Calculated properties

| formula | symmetry | theory | result |
|---|---|---|---|
| monoclinic AlCu2Se3 | Cc, #9 | DFT (r2SCAN) | conventional cell volume (Z = 4) 509.3 Å³ |
| CdCl2-type NiCl2 | R-3m | DFT-LDA | volume of the unit cell (hexagonal axes) 160.7 Å³; number of formula units Z 3; volume per atom 17.85 Å³ |
| melilite-type MnBa2Ge2O7 | - | hybrid DFT (HSE06) | cell volume V (Z = 2) 402.2 Å³ |
| hexagonal MoWSe4 | P-6m2, #187 | rev-vdW-DF2 | unit cell volume 125.3 Å³; number of atoms in the cell 6 |
| trigonal ZnHgBe2Te4 | P3m1, #156 | HISS+SOC | unit-cell volume (8 atoms) 213.6 Å³; volume per atom 26.70 Å³ |
| tetragonal Pd2HoSi2 | I4/mmm, #139 | DFT (r2SCAN) | volume of the conventional unit cell (10 atoms) 168.1 Å³ |
| Ga5PBi3Sb | R3m | DFT (PBEsol) | cell volume (hexagonal axes, 30 atoms) 858.7 Å³ |
| cubic HfCu | Pm-3m, #221 | SevenNet-l3i5 (machine-learned potential) | cell volume (Z = 1) 33.87 Å³ |
| rock-salt InN | - | PET-OMat-S (machine-learned potential) | volume of the unit cell (8 atoms) 104.8 Å³; volume per atom 13.09 Å³ |
| EuGa4 | I4/mmm | DFT (PBE) | unit-cell volume (Z = 2) 208.4 Å³ |
| monoclinic CuCa4NaRb2I12 | C2/m, #12 | r2SCAN+rVV10 | cell volume (80 atoms) 3347 Å³ |
| hexagonal InSc2Se | P63/mmc, #194 | PET-OMAD-S (machine-learned potential) | cell volume V (8 atoms) 174.0 Å³ |